Sr<sub>3</sub>BiSe<sub>4</sub> (space group I4/mmm); r2SCAN+rVV10; Fermi-level DOS including spin-orbit effects 0.11 per eV per atom
FeCo<sub>4</sub>Pt<sub>5</sub> (space group Pmmm); DFT (r2SCAN); Fermi-level DOS including spin-orbit effects 0.66 per eV per atom; cohesive energy with SOC 5.06 eV atom⁻¹
Ba<sub>2</sub>Pt<sub>2</sub>GaSn<sub>3</sub> (space group Cm); DFT (r2SCAN); Fermi-level DOS including spin-orbit effects 0.38 per eV per atom
Mg<sub>8</sub>Pd<sub>2</sub>Au (space group C2/m); DFT (r2SCAN); Fermi-level DOS including spin-orbit effects 0.35 per eV per atom